{"formula": "intermetallic Ti3MnPt12", "sg": "Im-3m", "xc": "DFT-PBEsol", "formation enthalpy [eV/atom]": -0.77}
{"formula": "Ba2PdRuO6 (barium palladium ruthenium oxide)", "sg": "I4/m", "xc": "DFT-r2SCAN", "formation enthalpy [eV/atom]": -1.80}
{"formula": "MnSn6", "sg": "Cmcm", "xc": "DFT-PBEsol", "formation enthalpy [eV/atom]": 0.11}
{"formula": "intermetallic CuAg5Zn2", "sg": "Amm2", "xc": "DFT-r2SCAN", "formation enthalpy [eV/atom]": 0.02}
{"formula": "GaAl2Sb3 (gallium aluminum antimonide)", "sg": "P3m1", "case": "P3m1 order with 17% unlike pairs", "xc": "DFT-r2SCAN", "formation enthalpy [eV/atom]": -0.24}
{"formula": "intermetallic MoPt8", "sg": "I4/mmm", "xc": "r2SCAN+SOC", "formation enthalpy [eV/atom]": -0.17}
{"formula": "intermetallic Y3Ni4Ga4", "sg": "Immm", "xc": "DFT-r2SCAN", "formation enthalpy [eV/atom]": -0.58}
{"formula": "Hf0.111Sn0.889Se2", "sg": "P-3m1", "case": "disordered solid solution", "xc": "r2SCAN+rVV10", "formation enthalpy [eV/atom]": -0.55}
{"formula": "thortveitite-type Cu2As2O7", "xc": "DFT-r2SCAN", "formation enthalpy [eV/atom]": -1.10}
{"formula": "Bi7PbO8Cl8", "sg": "Pm", "case": "no spin", "xc": "HSE06+D3", "formation enthalpy [eV/atom]": -1.29}
{"formula": "Mg4In14Sb17 (magnesium indium antimonide)", "sg": "Imm2", "xc": "r2SCAN+rVV10", "formation enthalpy [eV/atom]": -0.23}
{"formula": "intermetallic ZrTi2Mn", "sg": "Immm", "xc": "DFT-r2SCAN", "formation enthalpy [eV/atom]": -0.01}
{"formula": "LuBO3", "sg": "P3_1", "xc": "DFT-r2SCAN", "formation enthalpy [eV/atom]": -3.25}
{"formula": "Mg2ZrO4 (magnesium zirconium oxide)", "sg": "P4_322", "xc": "DFT-r2SCAN", "formation enthalpy [eV/atom]": -3.24}
{"formula": "Au3P2 (gold phosphide)", "sg": "P-4m2", "xc": "DFT (LDA)", "remark": "doubtful: it includes the strain energy of another functional's geometry", "formation enthalpy [eV/atom]": 0.22}
{"formula": "H2Pb2SOI2", "sg": "Cm", "xc": "DFT-r2SCAN", "remark": "doubtful: it includes the strain energy of another functional's geometry", "formation enthalpy [eV/atom]": -0.81}
{"formula": "Sr4BaS5", "sg": "I4/mmm", "xc": "MACE-MPA-0 (machine-learned potential)", "formation enthalpy [eV/atom]": -2.12}
{"formula": "intermetallic ZrIr2Pt", "sg": "P4/mmm", "xc": "RPA@r2SCAN", "formation enthalpy [eV/atom]": -0.89}
{"formula": "Sc3HfGa2C2 (scandium hafnium gallium carbide)", "sg": "P3m1", "xc": "mBEEF", "formation enthalpy [eV/atom]": -0.67}
{"formula": "intermetallic Fe5Pt4Co", "sg": "P4/mmm", "xc": "DFT-r2SCAN", "formation enthalpy [eV/atom]": -0.30}
{"formula": "C8H18N2Te4", "sg": "C2/m", "xc": "rVV10", "formation enthalpy [eV/atom]": 0.01}
{"formula": "BaPdIn2", "sg": "Cmcm", "xc": "DFT-r2SCAN", "formation enthalpy [eV/atom]": -0.65}
{"formula": "Fe2ZrF8 (iron zirconium fluoride)", "sg": "C2/m", "xc": "r2SCAN+U", "formation enthalpy [eV/atom]": -3.16}
{"formula": "intermetallic Mg2CuAl", "sg": "P4mm", "xc": "MACE-MPA-0 (machine-learned potential)", "formation enthalpy [eV/atom]": -0.07}